At the r²SCAN level, orthorhombic InAl₄S₇ (Pmn2₁) shows a mean net atomic charge of In from Bader analysis of 1.04 e, a mean net atomic charge of Al from Bader analysis of 2.35 e and a mean net atomic charge of S from Bader analysis of -1.49 e.
At the r²SCAN level, rhombohedral Y₂Mg₂In (R3̄m) shows a mean net atomic charge of Y from Bader analysis of 1.18 e, a mean net atomic charge of Mg from Bader analysis of -0.09 e and a mean net atomic charge of In from Bader analysis of -2.18 e.
According to r²SCAN, rhombohedral uranium arsenide (UAs) (R3̄m) has a mean net atomic charge of U from Bader analysis of 1.60 e and a mean net atomic charge of As from Bader analysis of -1.60 e.
According to r²SCAN, Ni2CuIn (I4/mmm) has a mean net atomic charge of Ni from Bader analysis of -0.21 e, a mean net atomic charge of Cu from Bader analysis of -0.05 e and a mean net atomic charge of In from Bader analysis of 0.47 e.
According to r²SCAN+rVV10, (NH4)2SnCl6 (Fm-3m) has a mean net atomic charge of N from Bader analysis of -1.11 e, a mean net atomic charge of H from Bader analysis of 0.49 e, a mean net atomic charge of Sn from Bader analysis of 2.13 e and a mean net atomic charge of Cl from Bader analysis of -0.64 e.
According to r²SCAN+rVV10, monoclinic Tl₃YSn₂Se₆ (C2/m) has a mean net atomic charge of Tl from Bader analysis of 0.54 e, a mean net atomic charge of Y from Bader analysis of 1.93 e, a mean net atomic charge of Sn from Bader analysis of 1.13 e and a mean net atomic charge of Se from Bader analysis of -0.97 e.
According to r²SCAN, B-Ta2O5 (C2/c) has a mean net atomic charge of Ta from Bader analysis of 3.05 e and a mean net atomic charge of O from Bader analysis of -1.22 e.
At the r²SCAN+rVV10 level, trigonal CsLiTeI₆ (P312) shows a mean net atomic charge of Cs from Bader analysis of 0.84 e, a mean net atomic charge of Li from Bader analysis of 0.90 e, a mean net atomic charge of Te from Bader analysis of 0.95 e and a mean net atomic charge of I from Bader analysis of -0.45 e.
According to r²SCAN, tetragonal BaSr₂Pt₂ (P4/mbm) has a mean net atomic charge of Ba from Bader analysis of 0.69 e, a mean net atomic charge of Sr from Bader analysis of 1.29 e and a mean net atomic charge of Pt from Bader analysis of -1.63 e.
At the r²SCAN level, tetragonal LaRhAs (I4₁md) shows a mean net atomic charge of La from Bader analysis of 1.61 e, a mean net atomic charge of Rh from Bader analysis of -0.80 e and a mean net atomic charge of As from Bader analysis of -0.82 e.
At the r²SCAN level, trigonal TiTaMo (P3m1) shows a mean net atomic charge of Ti from Bader analysis of 1.09 e, a mean net atomic charge of Ta from Bader analysis of -0.13 e and a mean net atomic charge of Mo from Bader analysis of -0.96 e.
At the r²SCAN level, Sc4NbN5 (Immm) shows a mean net atomic charge of Sc from Bader analysis of 1.84 e, a mean net atomic charge of Nb from Bader analysis of 1.98 e and a mean net atomic charge of N from Bader analysis of -1.87 e.
At the r²SCAN level, NbNi3Pd2 (Cmmm) shows a mean net atomic charge of Nb from Bader analysis of 1.39 e, a mean net atomic charge of Ni from Bader analysis of -0.14 e and a mean net atomic charge of Pd from Bader analysis of -0.49 e.
At the r²SCAN level, CaNb2S4 (Pbcm) shows a mean net atomic charge of Ca from Bader analysis of 1.52 e, a mean net atomic charge of Nb from Bader analysis of 1.53 e and a mean net atomic charge of S from Bader analysis of -1.14 e.
According to r²SCAN, BaAc2TiN4 (Cmcm) has a mean net atomic charge of Ba from Bader analysis of 1.41 e, a mean net atomic charge of Ac from Bader analysis of 1.96 e, a mean net atomic charge of Ti from Bader analysis of 1.87 e and a mean net atomic charge of N from Bader analysis of -1.80 e.
At the r²SCAN level, CuSeS (Pmn21) shows a mean net atomic charge of Cu from Bader analysis of 0.61 e, a mean net atomic charge of Se from Bader analysis of -0.11 e and a mean net atomic charge of S from Bader analysis of -0.50 e.